ZrCo2Ag [P-1] | r2SCAN (remark: the magnetic order is undecided) | total magnetic moment per formula unit 0.00 μB
NdMgNi4H4 [Pmn21] | r2SCAN (remark: 4f moments left out) | total spin moment per formula unit 0.00 μB
Ba3Ta6Si4O26 [P-62m] | BEEF-vdW | magnetic moment 0.00 μB/formula unit
TaTiO4 [Cmmm] | revPBE | total magnetic moment 0.78 μB per formula unit
Hg2BrCl [I4mm] | r2SCAN+rVV10 | net magnetic moment 0.00 μB per formula unit
ullmannite nickel antimonide sulfide | r2SCAN+rVV10 | total magnetic moment per formula unit 0.00 μB
2H-silver cobaltite [P63/mmc] | r2SCAN+rVV10 | total magnetic moment 0.00 μB per formula unit
K2ZnSb(SH)S3 [P-1] | r2SCAN | magnetic moment 0.00 μB/formula unit
NaLiVO2 [Pm] | PBEsol | total magnetic moment 0.00 μB/formula unit
Ni2VGa [Fm-3m] | BLYP | magnetic moment 0.00 μB per formula unit
Ta4SbSe [P4mm] | r2SCAN | total moment μ_tot 0.00 μB per formula unit
YTh2GeSi4 [Amm2] | HSE06 | total spin moment per formula unit 0.00 μB
GaV2O5 [C2/c] | r2SCAN+U | total magnetic moment per formula unit 0.00 μB
Li4Ca(BO3)2 [Pnnm] | r2SCAN | net moment per formula unit 0.00 μB
chalcopyrite ZnSiSb2 | r2SCANh | net magnetic moment 0.00 μB/formula unit
SbFeO3 [R3m] | PBE+U | magnetic moment per formula unit 0.00 μB